tetragonal Ga$_{11}$Ti$_{5}$ (P4mm) was studied in r2SCAN meta-GGA, where its electrons per atom (filled shells, Ti 3d) equals 3.1, its band centre from the Fermi level (filled shells, Ti 3d) equals -1.81 eV, its electrons per atom (filled shells, Ga 4s) equals 1.0, its band centre from the Fermi level (filled shells, Ga 4s) equals -6.86 eV, its electrons per atom (filled shells, Ga 4p) equals 2.2 and its band centre from the Fermi level (filled shells, Ga 4p) equals -4.15 eV. Within HSE06 hybrid DFT, rhombohedral GaHg$_{3}$La$_{4}$ (R$\bar{3}$m) is found to have a lowest optical phonon at the zone centre (negative if imaginary) of 34.79 cm⁻¹.